SrP2O6 in C2, compare: structure
functional: PBE against the same structure
energy in PBE above the lower structure in its try's report: 39 meV per atom